compound, space group, functional, result, expt.
La₂TiVO₆, #14, r²SCAN, density 6.39 g/cm^3; atomisation energy per atom 6.88 eV/atom, -
strontium dibromide, #85, r2SCAN+rVV10, density 4.33 g/cm^3; decomposition energy (negative if stable) -830 meV atom⁻¹; atomisation energy per atom 4.06 eV/atom, "density = 4216 kg/m³ (297 K), cohesive energy = 264.7 kcal/mol"
1T-zirconium disulphide, -, r²SCAN, density 3.58 g/cm^3, density = 3.87 g/cm³ (hexagonal)
Cd3Mn2Te5, I-4m2, r2SCAN+rVV10, density 5.45 g/cm^3; decomposition energy (negative if stable) 7 meV atom⁻¹; atomisation energy per atom 2.87 eV/atom, -
cesium calcium orthophosphate, #82, r2SCAN+rVV10, density 2.95 g/cm^3; atomisation energy per atom 5.39 eV/atom, -
KScO₂, #194, r²SCAN, density 3.54 g/cm^3; decomposition energy (negative if stable) -108 meV atom⁻¹; atomisation energy per atom 5.66 eV/atom, "KScO2 (α-NaFeO2 type, R-3m): density = 3.46 g/cm³ (powder)"
Li₅AuBi₂, #166, r2SCAN+rVV10, density 6.30 g/cm^3; atomisation energy per atom 2.61 eV/atom; N(E_F) 0.114 per eV per atom, -
Ta4ReSi3, I4/mcm, r²SCAN, density 13.56 g/cm^3; decomposition energy (negative if stable) 50 meV atom⁻¹; atomisation energy per atom 7.24 eV/atom; N(E_F) 0.62 per eV per atom, -
Ti₅Nb₂B₁₂, #71, r²SCAN, density 5.30 g/cm^3; decomposition energy (negative if stable) 12 meV atom⁻¹; atomisation energy per atom 6.87 eV/atom; N(E_F) 0.15 per eV per atom, -
NiAlSi, #216, r²SCAN, density 4.59 g/cm^3; decomposition energy (negative if stable) -10 meV atom⁻¹; atomisation energy per atom 4.83 eV/atom; N(E_F) 0.33 per eV per atom, -
CsCuPdF₅, #74, r²SCAN, density 4.98 g/cm^3; decomposition energy (negative if stable) 12 meV atom⁻¹; atomisation energy per atom 3.65 eV/atom, -
KNiO(PO₄), #33, r2SCAN+U, density 3.44 g/cm^3; decomposition energy (negative if stable) 154 meV atom⁻¹; N(E_F) 0.16 per eV per atom, -
RbAuS, #63, r2SCAN+rVV10, density 6.04 g/cm^3; decomposition energy (negative if stable) -29 meV atom⁻¹; atomisation energy per atom 3.43 eV/atom, -
cubic dilithium sulfide, -, vdW-DF3-opt2, density 1.68 g/cm^3; decomposition energy (negative if stable) -747 meV atom⁻¹, density = 1.66 g/cm³ (given as specific gravity)
NbNBr2, P21/m, r2SCAN+rVV10, density 4.79 g/cm^3; atomisation energy per atom 4.67 eV/atom, -
lead(IV) fluoride, #121, r²SCAN, density 7.84 g/cm^3; atomisation energy per atom 3.26 eV/atom, "PbF4 (I4/mmm): cohesive energy = 3.02 eV per atom (heats of formation); PbF4 (tetragonal, I4/mmm): density = 6.7 g/cm³ (298 K)"